Computed values

W2CrMn3 (R-3m) by r2SCAN => magnetic moment at the Cr site -1.54 μB, magnetic moment at the Mn site 2.20 μB